Calculated properties

orthorhombic NiGeS3 (No. 38) by hybrid DFT (HSE06) → computed lowest direct bandgap 2.33 eV, computed Eg (with SOC) 2.01 eV
tetragonal Cu2TeI4 (No. 87) by hybrid DFT (HSE06) → computed lowest direct bandgap 2.10 eV, computed Eg (with SOC) 1.87 eV, computed minimum direct band gap with spin-orbit coupling 1.89 eV
monoclinic Ti(TeO3)2 (No. 14) by hybrid DFT (HSE06) → computed lowest direct bandgap 4.62 eV
Cs3PbCd2Cl9 (P-3m1) by hybrid DFT (HSE06) → computed lowest direct bandgap 4.24 eV, computed Eg (with SOC) 2.96 eV, computed minimum direct band gap with spin-orbit coupling 4.07 eV
triclinic Y4MgV3O12 (No. 2) by hybrid DFT (HSE06) → computed lowest direct bandgap 2.09 eV
orthorhombic Cs2PtVS4 (No. 70) by hybrid DFT (HSE06) → computed lowest direct bandgap 1.00 eV
trigonal CaMn(PO4)2 (No. 147) by r²SCAN+U → computed lowest direct bandgap 2.23 eV
TlBH4 (Imm2) by DFT (r2SCAN) → computed lowest direct bandgap 4.29 eV, computed Eg (with SOC) 3.44 eV
monoclinic Rb2NaTiBr6 (No. 12) by hybrid DFT (HSE06) → computed lowest direct bandgap 2.53 eV
C16H14BrNO2S2 (P-1) by hybrid DFT (HSE06) → computed lowest direct bandgap 2.94 eV, computed Eg (with SOC) 2.87 eV
monoclinic Na6Ta4O13 (No. 4) by hybrid DFT (HSE06) → computed lowest direct bandgap 3.69 eV, computed Eg (with SOC) 3.68 eV, density 6.41 g/cc, energy above the convex hull of competing phases 63 meV per atom
cubic Ra2LuBiO6 (No. 225) by hybrid DFT (HSE06) → computed lowest direct bandgap 3.14 eV, computed Eg (with SOC) 3.08 eV, computed minimum direct band gap with spin-orbit coupling 3.18 eV
orthorhombic TlPbAs3S6 (No. 43) by hybrid DFT (HSE06) → computed lowest direct bandgap 2.46 eV, computed Eg (with SOC) 2.21 eV, computed minimum direct band gap with spin-orbit coupling 2.21 eV
rhombohedral NaTlSr2Br6 (No. 146) by r²SCAN+rVV10 → computed lowest direct bandgap 4.34 eV, computed Eg (with SOC) 4.08 eV
rhombohedral MoBO3 (No. 167) by PBE0 → computed lowest direct bandgap 4.08 eV, density 5.16 g/cc
orthorhombic Rb2Te2 (No. 55) by hybrid DFT (HSE06) → computed lowest direct bandgap 1.74 eV, computed Eg (with SOC) 1.59 eV